Within DD-RSH-CAM, Al replacing Ge (Al(Ge)) in orthorhombic Sn3GeO8 in Immm (remark: further charges may be stable) is found to have an emission FWHM at room temperature for electron capture in charge state 0 of 0.75 eV.

Within r2SCAN+rVV10 with HSE06 band edges, a Se monovacancy (V(Se)) in 2H-MoSeS in P6_3mc is found to have a full width at half maximum of the emission band at room temperature for hole capture at charge -1 of 0.16 eV.

Within r2SCAN with HSE06 band edges, Dy on Cu's site in Cu2MgSiTeSe3 in Cm (remark: further charges may be stable) is found to have a full width at half maximum of the emission band at room temperature for hole capture at charge 0 of 0.39 eV.

Within r2SCAN+rVV10 with HSE06 band edges, a S monovacancy (V(S)) in orthorhombic SrLaAgSe2S in Cmcm (remark: further charges may be stable) is found to have an emission FWHM at room temperature for electron capture in charge state +2 of 0.38 eV.

Within r2SCAN with HSE06 band edges, a Si monovacancy (V(Si)) in tetragonal Zn2SiO4 in I-42d is found to have an emission FWHM at room temperature for electron capture in charge state +1 of 0.68 eV.

Within r2SCAN with HSE06 band edges, Gd replacing Bi (Gd(Bi)) in monoclinic Bi2TeO6 in P2_1/c is found to have an emission FWHM at room temperature for electron capture in charge state +1 of 0.64 eV.

Interstitial Ba in Ba2TiO4 in P21/c was studied in r2SCAN with HSE06 band edges (remark: further charges may be stable), where its full width at half maximum of the emission band at room temperature for hole capture at charge +1 equals 0.65 eV.

Cr replacing Hf (Cr(Hf)) in monoclinic HfTiO4 in P2/c was studied in r2SCAN with HSE06 band edges (remark: further charges may be stable), where its emission FWHM at room temperature for electron capture in charge state 0 equals 0.69 eV.

Na replacing Mg (Na(Mg)) in periclase (MgO) was studied in r2SCAN with HSE06 band edges (remark: further charges may be stable), where its emission FWHM at room temperature for electron capture in charge state 0 equals 0.70 eV.

Co replacing In (Co(In)) in Ca3In2Si3O12 garnet was studied in r2SCAN with HSE06 band edges (remark: further charges may be stable), where its full width at half maximum of the emission band at room temperature for hole capture at charge -1 equals 0.64 eV.

Within r2SCAN with HSE06 band edges, F replacing O (F(O)) in orthorhombic Lu2ZrO5 in Cmcm (site 8f at 0 0.05 0.62) is found to have a full width at half maximum of the emission band at room temperature for hole capture at charge 0 of 0.69 eV.

Tl on Li's site in Li5TlO4 in P42/nmc (site 8f at 0.12 0.88 0.25) was studied in r2SCAN with HSE06 band edges (remark: further charges may be stable), where its full width at half maximum of the emission band at room temperature for hole capture at charge +1 equals 0.53 eV.

Within r2SCAN with HSE06 band edges, La replacing Ca (La(Ca)) in monoclinic Na2Ca3B5O8(SO4)2(OH)2Cl in C2/c (site 8f at 0.09 0.26 0.6) is found to have a full width at half maximum of the emission band at room temperature for hole capture at charge 0 of 1.11 eV.

Within r2SCAN with HSE06 band edges, a Si monovacancy (V(Si)) in orthorhombic MgSiO3 perovskite is found to have an emission FWHM at room temperature for electron capture in charge state -3 of 0.92 eV.

Fe replacing Zn (Fe(Zn)) in orthorhombic BaZn2As2 (site 4c at 0.1 0.25 0.05) was studied in r2SCAN with HSE06 band edges (remark: further charges may be stable), where its full width at half maximum of the emission band at room temperature for hole capture at charge -1 equals 0.22 eV.

Within r2SCAN+rVV10 with HSE06 band edges, H in an interstitial position (H(i)) in orpiment (As2S3) is found to have an emission FWHM at room temperature for electron capture in charge state 0 of 0.45 eV.

Within r2SCAN with HSE06 band edges, K on Ba's site in BaNdGaO4 in P212121 is found to have an emission FWHM at room temperature for electron capture in charge state 0 of 0.70 eV.

Si replacing P (Si(P)) in zuktamrurite (FeP2) was studied in r2SCAN with HSE06 band edges, where its emission FWHM at room temperature for electron capture in charge state 0 equals 0.23 eV.

A Si-on-Hf antisite defect (Si(Hf)) in hexagonal SrHfSi3O9 in P-6c2 was studied in r2SCAN with HSE06 band edges, where its emission FWHM at room temperature for electron capture in charge state +1 equals 0.86 eV.

A F monovacancy (V(F)) in monoclinic SrCF in C2/m was studied in r2SCAN with HSE06 band edges, where its full width at half maximum of the emission band at room temperature for hole capture at charge 0 equals 0.60 eV.

Mg replacing La (Mg(La)) in orthorhombic LaSb3O9 in Cmcm was studied in r2SCAN with HSE06 band edges (remark: further charges may be stable), where its emission FWHM at room temperature for electron capture in charge state 0 equals 0.71 eV.

Within r2SCAN with HSE06 band edges, a Mg monovacancy (V(Mg)) in monoclinic CaMgSi2O6 in C2/c is found to have an emission FWHM at room temperature for electron capture in charge state -1 of 0.82 eV.

Within r2SCAN with HSE06 band edges, F replacing O (F(O)) in monoclinic ZrO2 in P2_1/c (site 4e at 0.43 0.17 0.66) (remark: further charges may be stable) is found to have a full width at half maximum of the emission band at room temperature for hole capture at charge 0 of 0.56 eV.

Within HSE06 hybrid DFT, B replacing O (B(O)) in α-Al2O3 in R-3c (remark: further charges may be stable) is found to have a full width at half maximum of the emission band at room temperature for hole capture at charge +1 of 0.92 eV.

Within r2SCAN with HSE06 band edges, Si on Ti's site in TiO2-II in Pbcn is found to have an emission FWHM at room temperature for electron capture in charge state +1 of 0.64 eV.

An Y monovacancy (V(Y)) in orthorhombic YAlO3 was studied in HSE06 hybrid DFT, where its emission FWHM at room temperature for electron capture in charge state -2 equals 0.75 eV.

Within r2SCAN with HSE06 band edges, interstitial Ca (Ca(i)) in wollastonite-2M (CaSiO3) (remark: further charges may be stable) is found to have a full width at half maximum of the emission band at room temperature for hole capture at charge +1 of 0.73 eV.

Interstitial V in BaV8O21 in P-1 was studied in r2SCAN with HSE06 band edges (remark: further charges may be stable), where its full width at half maximum of the emission band at room temperature for hole capture at charge +4 equals 0.65 eV.

Sb replacing Ge (Sb(Ge)) in tetragonal HfGeO4 in I4_1/a was studied in r2SCAN with HSE06 band edges (remark: further charges may be stable), where its full width at half maximum of the emission band at room temperature for hole capture at charge -1 equals 0.72 eV.

Within r2SCAN with HSE06 band edges, Sb on Ge's site in Ag2BeGeS4 in I-4 is found to have a full width at half maximum of the emission band at room temperature for hole capture at charge 0 of 0.38 eV.

Within r2SCAN with HSE06 band edges, a Cu-on-Zr antisite defect (Cu(Zr)) in rhombohedral Cu4Zr7S16 in R3m (site 9b at 0.17 0.83 0.89) (remark: further charges may be stable) is found to have a full width at half maximum of the emission band at room temperature for hole capture at charge -2 of 0.28 eV.

Within r2SCAN with HSE06 band edges, interstitial Hf (Hf(i)) in ferroelectric orthorhombic HfO2 (remark: further charges may be stable) is found to have a full width at half maximum of the emission band at room temperature for hole capture at charge +3 of 0.70 eV.